DFT-r2SCAN run on BaCaPd8B2 in P6/mmm, no. 191 finished: Bader volume averaged over Ba sites = 23.9 Å^3, Bader volume averaged over Ca sites = 13.1 Å^3, Bader volume averaged over Pd sites = 18.5 Å^3, Bader volume averaged over B sites = 7.2 Å^3
r2SCAN+rVV10 run on NiPdNbTe3 in P21/m finished: Bader volume averaged over Ni sites = 12.3 Å^3, Bader volume averaged over Pd sites = 19.2 Å^3, Bader volume averaged over Nb sites = 14.4 Å^3, Bader volume averaged over Te sites = 32.4 Å^3
r2SCAN+U run on calcite-type CrBO3 finished: Bader volume averaged over Cr sites = 7.7 Å^3, Bader volume averaged over B sites = 1.4 Å^3, Bader volume averaged over O sites = 11.4 Å^3
r2SCAN+U run on Ba2UMoO6 in Fm-3m, no. 225 finished: Bader volume averaged over Ba sites = 23.2 Å^3, Bader volume averaged over U sites = 14.6 Å^3, Bader volume averaged over Mo sites = 12.0 Å^3, Bader volume averaged over O sites = 13.6 Å^3
r2SCAN+U run on V2MoO6 in P42/mnm, no. 136 finished: Bader volume averaged over V sites = 7.2 Å^3, Bader volume averaged over Mo sites = 9.7 Å^3, Bader volume averaged over O sites = 11.6 Å^3
DFT-r2SCAN run on Pt9InGa2 in P4/mmm finished: Bader volume averaged over Pt sites = 16.8 Å^3, Bader volume averaged over In sites = 12.7 Å^3, Bader volume averaged over Ga sites = 10.3 Å^3
r2SCAN+rVV10 run on Li2YBiTe4 in P2/m finished: Bader volume averaged over Li sites = 4.3 Å^3, Bader volume averaged over Y sites = 16.5 Å^3, Bader volume averaged over Bi sites = 25.5 Å^3, Bader volume averaged over Te sites = 45.2 Å^3
DFT-r2SCAN run on MnPdAs in P21/m, no. 11 finished: Bader volume averaged over Mn sites = 10.9 Å^3, Bader volume averaged over Pd sites = 17.6 Å^3, Bader volume averaged over As sites = 18.5 Å^3
DFT-r2SCAN run on KNaZnH4 in P21/m, no. 11 finished: Bader volume averaged over K sites = 21.9 Å^3, Bader volume averaged over Na sites = 9.7 Å^3, Bader volume averaged over Zn sites = 16.7 Å^3, Bader volume averaged over H sites = 13.0 Å^3
r2SCAN+rVV10 run on MnSb2N4H8S4 in C2/c, no. 15 finished: Bader volume averaged over Mn sites = 11.2 Å^3, Bader volume averaged over Sb sites = 24.4 Å^3, Bader volume averaged over N sites = 11.8 Å^3, Bader volume averaged over H sites = 3.1 Å^3, Bader volume averaged over S sites = 29.2 Å^3
r2SCAN+rVV10 run on C16H16N2O4Zn in P2/c, no. 13 finished: Bader volume averaged over N sites = 14.4 Å^3, Bader volume averaged over H sites = 6.1 Å^3, Bader volume averaged over Zn sites = 11.7 Å^3, Bader volume averaged over C sites = 10.0 Å^3, Bader volume averaged over O sites = 17.8 Å^3
r2SCAN+rVV10 run on TlAgHg2Cl6 in C2/c, no. 15 finished: Bader volume averaged over Tl sites = 30.1 Å^3, Bader volume averaged over Ag sites = 19.4 Å^3, Bader volume averaged over Hg sites = 22.8 Å^3, Bader volume averaged over Cl sites = 28.9 Å^3
r2SCAN+rVV10 run on YAgTe2 in P-421m, no. 113 finished: Bader volume averaged over Ag sites = 23.3 Å^3, Bader volume averaged over Y sites = 16.1 Å^3, Bader volume averaged over Te sites = 38.9 Å^3
r2SCAN+U run on ZnV2O(PO4)2 in Pnma, no. 62 finished: Bader volume averaged over Zn sites = 10.5 Å^3, Bader volume averaged over V sites = 8.1 Å^3, Bader volume averaged over P sites = 2.8 Å^3, Bader volume averaged over O sites = 14.1 Å^3
DFT-r2SCAN run on TiFePdGa in F-43m, no. 216 finished: Bader volume averaged over Ti sites = 9.7 Å^3, Bader volume averaged over Fe sites = 13.9 Å^3, Bader volume averaged over Pd sites = 18.3 Å^3, Bader volume averaged over Ga sites = 13.7 Å^3
DFT-r2SCAN run on SrCuAl in C2/m, no. 12 finished: Bader volume averaged over Sr sites = 21.4 Å^3, Bader volume averaged over Cu sites = 26.4 Å^3, Bader volume averaged over Al sites = 25.3 Å^3
DFT-r2SCAN run on Y2CSb in P63/mmc, no. 194 finished: Bader volume averaged over Y sites = 15.4 Å^3, Bader volume averaged over C sites = 21.1 Å^3, Bader volume averaged over Sb sites = 36.7 Å^3
DFT-r2SCAN run on Zr2ZnGa2 in Fdd2, no. 43 finished: Bader volume averaged over Zr sites = 16.2 Å^3, Bader volume averaged over Zn sites = 17.2 Å^3, Bader volume averaged over Ga sites = 19.8 Å^3
r2SCAN+rVV10 run on Cs2Li2SiS4 in P-1, no. 2 finished: Bader volume averaged over Cs sites = 37.5 Å^3, Bader volume averaged over Li sites = 3.6 Å^3, Bader volume averaged over Si sites = 5.8 Å^3, Bader volume averaged over S sites = 36.2 Å^3
DFT-r2SCAN run on La2Pd3AgAs4 in P-4m2 finished: Bader volume averaged over La sites = 22.1 Å^3, Bader volume averaged over Pd sites = 19.0 Å^3, Bader volume averaged over Ag sites = 18.6 Å^3, Bader volume averaged over As sites = 20.4 Å^3
DFT-r2SCAN run on KNa2GaO3 in Pnma, no. 62 finished: Bader volume averaged over K sites = 19.3 Å^3, Bader volume averaged over Na sites = 8.7 Å^3, Bader volume averaged over Ga sites = 9.1 Å^3, Bader volume averaged over O sites = 18.4 Å^3
DFT-r2SCAN run on Ag6Mo2O7ClF3 in P3m1 finished: Bader volume averaged over Ag sites = 18.8 Å^3, Bader volume averaged over Mo sites = 9.7 Å^3, Bader volume averaged over O sites = 13.2 Å^3, Bader volume averaged over Cl sites = 21.0 Å^3, Bader volume averaged over F sites = 12.5 Å^3
r2SCAN+rVV10 run on monoclinic K2SnCl6 finished: Bader volume averaged over K sites = 21.4 Å^3, Bader volume averaged over Sn sites = 12.3 Å^3, Bader volume averaged over Cl sites = 31.3 Å^3
DFT-r2SCAN run on LiGdYbS3 in C2/m, no. 12 finished: Bader volume averaged over Li sites = 3.6 Å^3, Bader volume averaged over Gd sites = 16.3 Å^3, Bader volume averaged over Yb sites = 16.4 Å^3, Bader volume averaged over S sites = 29.7 Å^3
DFT-r2SCAN run on La3MgAl2O9 in P-3m1, no. 164 finished: Bader volume averaged over La sites = 17.1 Å^3, Bader volume averaged over Mg sites = 4.0 Å^3, Bader volume averaged over Al sites = 3.0 Å^3, Bader volume averaged over O sites = 11.9 Å^3
DFT-r2SCAN run on Sr11Zn4In9 in Cmmm, no. 65 finished: Bader volume averaged over Sr sites = 21.7 Å^3, Bader volume averaged over Zn sites = 29.0 Å^3, Bader volume averaged over In sites = 42.6 Å^3
DFT-r2SCAN run on Ti8Ta in I4/mmm, no. 139 finished: Bader volume averaged over Ti sites = 15.7 Å^3, Bader volume averaged over Ta sites = 30.3 Å^3
DFT-r2SCAN run on AgGeTeO6 in C2/c, no. 15 finished: Bader volume averaged over Ag sites = 15.6 Å^3, Bader volume averaged over Ge sites = 6.1 Å^3, Bader volume averaged over Te sites = 8.6 Å^3, Bader volume averaged over O sites = 12.9 Å^3
r2SCAN+U run on Na4Al3Cr(P2O7)4 in P1 finished: Bader volume averaged over Na sites = 8.6 Å^3, Bader volume averaged over Al sites = 3.2 Å^3, Bader volume averaged over Cr sites = 7.6 Å^3, Bader volume averaged over P sites = 2.8 Å^3, Bader volume averaged over O sites = 14.7 Å^3
DFT-r2SCAN run on Y2FeIr4P3 in P-4m2, no. 115 finished: Bader volume averaged over Y sites = 13.9 Å^3, Bader volume averaged over Fe sites = 10.9 Å^3, Bader volume averaged over Ir sites = 19.6 Å^3, Bader volume averaged over P sites = 14.4 Å^3
DFT-r2SCAN run on LaZr2 in Cmcm finished: Bader volume averaged over La sites = 29.6 Å^3, Bader volume averaged over Zr sites = 26.8 Å^3
DFT-r2SCAN run on ScZr2Ti2 in P4/mbm finished: Bader volume averaged over Sc sites = 14.2 Å^3, Bader volume averaged over Zr sites = 23.8 Å^3, Bader volume averaged over Ti sites = 22.4 Å^3